Computed values

α-alumina [R-3c], (0001) surface, Al termination above 3 O | r2SCAN | empty surface states below conduction bottom 1.59 eV | tensile surface stress averaged over directions -4.3 N/m
Sr3Lu2O6 [I4/mmm], (101) surface, O termination above Lu | r2SCAN | empty surface states below conduction bottom 0.23 eV | tensile surface stress averaged over directions 0.6 N/m
C4H12N2O10P2V2 [P21/c], (001) surface, ending in half a plane of H over 2 H and VO | r²SCAN+U+rVV10 | empty surface states below conduction bottom 0.35 eV | tensile surface stress averaged over directions 0.7 N/m
LaCuOS [P4/nmm], (100) surface, ending in LaCuOS over LaCuOS | r2SCAN | empty surface states below conduction bottom 0.24 eV | tensile surface stress averaged over directions -0.2 N/m